Compound & Space group & Case & experiment & Theory & Remark & Result \\
\hline
KLaGe2O6 & Imm2, orthorhombic & - & - & BEEF-vdW & doubtful & directionally averaged hole effective mass (harmonic mean) 1.379 m_e \\
La2PtZn & P21/m, monoclinic & - & - & DFT (r2SCAN) & - & second-order elastic constant C44 19.7 GPa; second-order elastic constant C55 6.3 GPa; second-order elastic constant C66 26.9 GPa; second-order elastic constant C15 1.0 GPa; second-order elastic constant C25 -1.0 GPa; second-order elastic constant C35 -6.4 GPa \\
C-type Sc2O3 & - & fluorine replacing oxygen adjacent to nitrogen replacing oxygen (FO–NO) & - & hybrid DFT (HSE06) & - & metastable (+3/+4) CTL above the VBM 0.90 eV; metastable (+3/+4) CTL below the CBM 4.80 eV \\
Th3P4-type La3Se4 & - & - & - & r2SCAN+rVV10 & - & incompressibility 72 GPa \\
C24H28N2O6 & P-1, triclinic & - & - & r2SCAN+rVV10 & - & electron band mass 15.00 m_e \\
PtZn3 & I4/mmm, tetragonal & - & - & PBEsol with spin–orbit coupling & - & plasma frequency 6.3 eV; rms electron speed at E_F 0.96 ×10⁶ m/s; Fermi-level density of states g(E_F) summed over spin 0.23 per eV per atom; EPC constant λ 0.35; transport EPC parameter 0.38; phonon energy at which the cumulative transport electron-phonon coupling reaches half its total 9.6 meV \\
Y3OsO7 & C2221, orthorhombic & - & - & DFT (r2SCAN) & - & electron DOS effective mass 2.8 m_e; effective density of states in the conduction band at 300 K 1.2e+20 per cm³; gap to the next-higher conduction band in the same spin channel 0.44 eV; hole eff. mass 3.6 m_e; hole density-of-states effective mass 10 m_e; effective DOS N_v (T = 300 K) 8.3e+20 per cm³ \\
TaMo2Ga2B4 & P42/mmc, tetragonal & (001) surface & - & DFT (r2SCAN) & - & WF 3.97 eV \\
RbCaPuCl6 & P-31c, trigonal & - & - & r2SCAN+rVV10 & - & net magnetic moment μ 0.56 Bohr magnetons per atom \\
Ca2CdS3 & Fdd2, orthorhombic & - & - & r2SCAN, averaged at 300 K, over all directions & - & mean hole effective mass m_h* 6.86 m_e \\
Ni2Si & P-62m, hexagonal & - & Ni2Si (Pnma): plasma energy = 2.4 eV (optical) & DFT (r2SCAN) & - & unscreened Drude ħω_p 4.06 eV; smallest principal value of unscreened ħω_p 3.64 eV; Q_LSP (−ε′/ε″) at 633 nm 0.14; total solar absorptance of an opaque surface 44 %; fraction of daylight transmitted by a 10-nm-thick film 28 %; average imaginary part of the interband relative permittivity (800–2500 nm) 33 \\
NbOsSb & F-43m, cubic & - & - & hybrid DFT (HSE06) & - & calculated E_g 0.93 eV \\